Task: estimate the DFT-r2SCAN result for rhombohedral Sc4OsCu2Ga (No. 166).
Answer: Ga 4s PDOS per atom integrated over occupied states 1.3, occupied Ga 4s band centre relative to EF -6.51 eV, Ga 4p PDOS per atom integrated over occupied states 2.9 and occupied Ga 4p band centre relative to EF -2.16 eV